PBEsol gives orthorhombic FeCoNi2 (space group Pmmm) a conventional cell volume (Z = 1) of 42.38 Å³. rVV10 gives PtSeTe (space group P-3m1) a conventional cell volume of 143.7 Å³ and a number of formula units Z of 2.